Simulation summary

InAl5P6 [C222] / GGA-PBEsol / min. optical phonon freq. at Γ (imag. as negative) 85.74 cm-1 / average electronic part of the relative permittivity 8.719 / mean coefficient of linear thermal expansion at T = 300 K 3.102 ppm/K / Grüneisen coefficient at a temperature of 300 K 0.472 / constant-pressure heat capacity at 300 K 252.2 J/(mol K) / absolute entropy at 298.15 K 275.6 J/(mol K)
NbAl [Cmmm, No. 65] / GGA-PBEsol / min. optical phonon freq. at Γ (imag. as negative) 172.7 cm-1 / mean coefficient of linear thermal expansion at T = 300 K 7.714 ppm/K / Grüneisen coefficient at a temperature of 300 K 1.552 / constant-pressure heat capacity at 300 K 46.08 J/(mol K) / absolute entropy at 298.15 K 52.36 J/(mol K)
CaN2 [I4/mmm] / r2SCAN meta-GGA / min. optical phonon freq. at Γ (imag. as negative) 282.4 cm-1 / mean coefficient of linear thermal expansion at T = 300 K 17.64 ppm/K / linear thermal expansion coefficient perpendicular to the c axis at 300 K 21.82 ppm/K / linear thermal expansivity along c at 300 K 9.281 ppm/K / Grüneisen coefficient at a temperature of 300 K 1.803 / constant-pressure heat capacity at 300 K 61.32 J/(mol K)
Nb3Pd [Pm-3n] / PET-OMAD-S (machine-learned potential) / min. optical phonon freq. at Γ (imag. as negative) 106.8 cm-1 / mean coefficient of linear thermal expansion at T = 300 K 7.843 ppm/K / Grüneisen coefficient at a temperature of 300 K 1.764 / constant-pressure heat capacity at 300 K 97.32 J/(mol K) / absolute entropy at 298.15 K 147.68 J/(mol K)
ordered Mg0.5Cd0.5Te [I-42d, No. 122] / PET-OMAD-S (machine-learned potential) / min. optical phonon freq. at Γ (imag. as negative) 36.62 cm-1 / mean coefficient of linear thermal expansion at T = 300 K 9.066 ppm/K / Grüneisen coefficient at a temperature of 300 K 0.869 / constant-pressure heat capacity at 300 K 48.20 J/(mol K) / absolute entropy at 298.15 K 88.06 J/(mol K)
VPtGa [F-43m, No. 216] / r2SCAN meta-GGA / min. optical phonon freq. at Γ (imag. as negative) 204.9 cm-1 / mean coefficient of linear thermal expansion at T = 300 K 6.869 ppm/K / Grüneisen coefficient at a temperature of 300 K 1.575 / constant-pressure heat capacity at 300 K 70.05 J/(mol K) / absolute entropy at 298.15 K 91.44 J/(mol K)
B5N4As [I-4, No. 82] / PET-OMAD-S (machine-learned potential) / min. optical phonon freq. at Γ (imag. as negative) 364.7 cm-1 / mean coefficient of linear thermal expansion at T = 300 K 2.577 ppm/K / linear thermal expansion coefficient perpendicular to the c axis at 300 K 1.536 ppm/K / linear thermal expansivity along c at 300 K 4.658 ppm/K / Grüneisen coefficient at a temperature of 300 K 0.869 / constant-pressure heat capacity at 300 K 113.3 J/(mol K)
WGeSi [I4mm, No. 107] / GGA-PBEsol / min. optical phonon freq. at Γ (imag. as negative) 185.6 cm-1 / mean coefficient of linear thermal expansion at T = 300 K 7.527 ppm/K / linear thermal expansion coefficient perpendicular to the c axis at 300 K 6.601 ppm/K / linear thermal expansivity along c at 300 K 9.377 ppm/K / Grüneisen coefficient at a temperature of 300 K 1.794 / constant-pressure heat capacity at 300 K 68.58 J/(mol K)
V2MoCr [Fm-3m, No. 225] / r2SCAN meta-GGA / min. optical phonon freq. at Γ (imag. as negative) 242.3 cm-1 / mean coefficient of linear thermal expansion at T = 300 K 6.821 ppm/K / Grüneisen coefficient at a temperature of 300 K 1.660 / constant-pressure heat capacity at 300 K 93.12 J/(mol K) / absolute entropy at 298.15 K 101.44 J/(mol K)
MgAs2O6 [P-31m, No. 162] / GGA-PBEsol / min. optical phonon freq. at Γ (imag. as negative) 187.3 cm-1 / mean coefficient of linear thermal expansion at T = 300 K 8.453 ppm/K / linear thermal expansion coefficient perpendicular to the c axis at 300 K 5.607 ppm/K / linear thermal expansivity along c at 300 K 14.14 ppm/K / Grüneisen coefficient at a temperature of 300 K 1.175 / constant-pressure heat capacity at 300 K 156.15 J/(mol K)
InAl2As3 [I-4m2] / PET-OMAD-S (machine-learned potential) / min. optical phonon freq. at Γ (imag. as negative) 57.10 cm-1 / mean coefficient of linear thermal expansion at T = 300 K 4.048 ppm/K / Grüneisen coefficient at a temperature of 300 K 0.493 / constant-pressure heat capacity at 300 K 136.86 J/(mol K) / absolute entropy at 298.15 K 192.90 J/(mol K)
ordered Mg0.25Cd0.75S [P-43m, No. 215] / r2SCAN meta-GGA / min. optical phonon freq. at Γ (imag. as negative) 54.28 cm-1 / mean coefficient of linear thermal expansion at T = 300 K 4.332 ppm/K / Grüneisen coefficient at a temperature of 300 K 0.515 / constant-pressure heat capacity at 300 K 45.74 J/(mol K) / absolute entropy at 298.15 K 66.78 J/(mol K)
GaAlS3 [R32, No. 155] / PET-OMAD-S (machine-learned potential) / min. optical phonon freq. at Γ (imag. as negative) 96.88 cm-1 / mean coefficient of linear thermal expansion at T = 300 K 9.583 ppm/K / Grüneisen coefficient at a temperature of 300 K 1.309 / constant-pressure heat capacity at 300 K 111.80 J/(mol K) / absolute entropy at 298.15 K 127.15 J/(mol K)
GaAl2PSb2 [P3m1, No. 156] / GGA-PBEsol / min. optical phonon freq. at Γ (imag. as negative) 41.85 cm-1 / mean coefficient of linear thermal expansion at T = 300 K 4.250 ppm/K / linear thermal expansion coefficient perpendicular to the c axis at 300 K 4.455 ppm/K / linear thermal expansivity along c at 300 K 3.841 ppm/K / Grüneisen coefficient at a temperature of 300 K 0.533 / constant-pressure heat capacity at 300 K 135.96 J/(mol K)
InAl2PAs2 [P3m1, No. 156] / r2SCAN meta-GGA / min. optical phonon freq. at Γ (imag. as negative) 53.23 cm-1 / mean coefficient of linear thermal expansion at T = 300 K 4.205 ppm/K / linear thermal expansion coefficient perpendicular to the c axis at 300 K 4.176 ppm/K / linear thermal expansivity along c at 300 K 4.263 ppm/K / Grüneisen coefficient at a temperature of 300 K 0.595 / constant-pressure heat capacity at 300 K 133.56 J/(mol K)
ordered Ge0.25Si0.75O2 [Cmmm, No. 65] / r2SCAN meta-GGA / min. optical phonon freq. at Γ (imag. as negative) 216.2 cm-1 / mean coefficient of linear thermal expansion at T = 300 K 4.170 ppm/K / Grüneisen coefficient at a temperature of 300 K 1.235 / constant-pressure heat capacity at 300 K 43.62 J/(mol K) / absolute entropy at 298.15 K 26.916 J/(mol K)